DFT results

* ordered Al$_{0.5}$Sc$_{0.5}$N (C2/m, no. 12): HSE06 hybrid DFT mean atomic volume 9.9 Å³ per atom
* ScZrPSe (R3m, no. 160): r2SCAN meta-GGA V$_{zz}$(Sc) 0.05 ×10²¹ V/m², η of the EFG at Sc 0.00, size of the Sc NMR quadrupolar coupling C$_Q$ 0.260 MHz, highest NQR transition frequency for Sc 0.056 MHz, V$_{zz}$(Zr) 0.22 ×10²¹ V/m², η of the EFG at Zr 0.00